Computed values

1. LaFe2AsN (Cmcm): DFT-r2SCAN bulk modulus K 123 GPa
2. Ge3SbTe6 (P2_1/m): r2SCAN+rVV10 bulk modulus K 28 GPa
3. YPtBi (F-43m): r2SCAN+rVV10 bulk modulus K 101 GPa
4. RbFeSi2O6 (C2/c): r2SCAN+U bulk modulus K 128 GPa
5. HfAu (P4/nmm): DFT-r2SCAN bulk modulus K 153 GPa
6. LaPt3Ge (P4mm): DFT-r2SCAN bulk modulus K 142 GPa
7. CrZnAl2 (I-4m2): DFT-PBEsol bulk modulus K 138 GPa
8. Ta6CN2 (P312): HSE12 bulk modulus K 310 GPa
9. La3SnS6 (Cm): r2SCAN+rVV10 bulk modulus K 60 GPa
10. ordered MgTe0.75S0.25 (P-43m): PET-MAD-S 1.6 (machine-learned potential) bulk modulus K 40 GPa
11. PtLi2In (P4/mmm): DFT-PBEsol bulk modulus K 68 GPa
12. Zn2CoF6 (C2/c): r2SCAN+U bulk modulus K 70 GPa
13. LaScP2 (R-3m): DFT-r2SCAN bulk modulus K 86 GPa
14. orthorhombic Zr2WO4(PO4)2: DFT-r2SCAN bulk modulus K 67 GPa [experiment: bulk modulus 61.3 GPa (298 K)]
15. SrYAg2 (P4/mmm): DFT-r2SCAN bulk modulus K 45 GPa
16. SrMg5Sn2 (Immm): DFT-r2SCAN bulk modulus K 41 GPa
17. SrLaAlTiO6 (F-43m): DFT-r2SCAN bulk modulus K 199 GPa
18. C10H16Ag2Br4N4 (P2_1/c): r2SCAN+rVV10 bulk modulus K 16 GPa
19. Ba2Cu6GaSi (R-3m): DFT-r2SCAN bulk modulus K 72 GPa
20. half-Heusler TiCoAs (F-43m): PET-OMAD-S (machine-learned potential) bulk modulus K 146 GPa
21. Pb2CN2Cl2 (C2/m): PET-OMAD-S (machine-learned potential) bulk modulus K 40 GPa
22. La2Ir4PdAs3 (P-4m2): DFT-r2SCAN bulk modulus K 169 GPa
23. NaGdTiO4 (Pbcm): DFT-r2SCAN bulk modulus K 118 GPa
24. ordered Mn3Ga0.5Al0.5 (P4/mmm): DFT-r2SCAN bulk modulus K 83 GPa